Calculated properties

Formula, Symmetry, Theory, Remark, Ratio of bulk to shear moduli (K/G), Longitudinal sound velocity [km/s], v_t [km/s], Mean sound velocity v_m [km/s], T_Debye [K], Minimum lattice thermal conductivity κ_min [W m⁻¹ K⁻¹]
cesium magnesium iodide (CsMgI3), P6_3/mmc, r2SCAN+rVV10, -, 3.28, 2.20, 1.02, 1.15, 100, 0.20
Hf4CuSi4, C2/m, r2SCAN meta-GGA, "metallic, and in good metals electrons carry most of the heat", 1.53, 5.48, 3.24, 3.58, 421, 1.0
Tb3Ni6Al2, Im-3m, r2SCAN meta-GGA, "metallic, and in good metals electrons carry most of the heat", 2.00, 4.63, 2.54, 2.83, 335, 0.85
PdCu4Zn5, P4/mmm, r2SCAN meta-GGA, "metallic, and in good metals electrons carry most of the heat", 4.13, 4.53, 1.94, 2.19, 279, 0.86
ScMnSb2, P4/nmm, r2SCAN meta-GGA, "metallic, and in good metals electrons carry most of the heat", 1.75, 4.34, 2.47, 2.75, 290, 0.65
Sc5Rh4Ag, P4/mmm, r2SCAN meta-GGA, "metallic, and in good metals electrons carry most of the heat", 2.36, 5.32, 2.77, 3.10, 357, 0.91
Zn2SnGeAs4, I-4, r2SCAN meta-GGA, -, 1.68, 4.67, 2.69, 2.99, 309, 0.67
Mg2Cd3Se5, I-4m2, r2SCAN+rVV10, -, 3.41, 3.93, 1.80, 2.03, 201, 0.46
BiUTe, P4/nmm, r2SCAN+rVV10, "metallic, and in good metals electrons carry most of the heat", 1.71, 3.24, 1.85, 2.06, 196, 0.40
Pb3Zr2TiO9, Cm, r2SCAN meta-GGA, -, 2.49, 4.89, 2.50, 2.80, 345, 0.94
Y8NiAl3, P6_3mc, r2SCAN meta-GGA, "metallic, and in good metals electrons carry most of the heat", 1.87, 4.59, 2.56, 2.85, 286, 0.61
Sr5Pt2In, I4/mcm, r2SCAN meta-GGA, "metallic, and in good metals electrons carry most of the heat", 1.93, 3.10, 1.71, 1.91, 177, 0.35